When Ca4Ag4Bi4Ge4(OH)3Se14Cl [P21/m] is calculated with r²SCAN+rVV10, the total spin moment is 0.00 μB/formula unit.
We ran r²SCAN+rVV10 on As2KRh2 [I4/mmm, No. 139] and found that its total spin moment is 0.00 μB/formula unit.
We ran r²SCAN+U on TlCo4NbO7 [P63mc] and found that its total spin moment is 0.00 μB/formula unit.
When AlO3V [P6_3/mmc, No. 194] is calculated with r2SCAN (remark: another spin order may be lower), the total spin moment is 2.0 μB/formula unit.
When BrClN2Ti2 [Pc, No. 7] is calculated with r²SCAN+rVV10, the total spin moment is 0.00 μB/formula unit.
When cubic CdTe [F-43m, No. 216] is calculated with HSEsol, the total spin moment is 0.00 μB/formula unit.
When K4S8TiU3 [R-3m, No. 166] is calculated with r²SCAN+rVV10, the total spin moment is 0.00 μB/formula unit.
When CoPd4Sn4Zr4 [P-43m, No. 215] is calculated with r2SCAN, the total spin moment is 0.00 μB/formula unit.
When BaLaRu2O6 [Fm-3m] is calculated with PBE (remark: another spin order may be lower), the total spin moment is 3.06 μB/formula unit.
When F6MoRh [R-3, No. 148] is calculated with r²SCAN+U (remark: the magnetic order is undecided), the total spin moment is 3.00 μB/formula unit.
We ran r2SCAN on AuBGe29Ni26Pt5Si2 [Pm, No. 6] and found that its total spin moment is 0.00 μB/formula unit.
We ran r²SCAN+rVV10 on CdS4SnSr [I-4, No. 82] and found that its total spin moment is 0.00 μB/formula unit.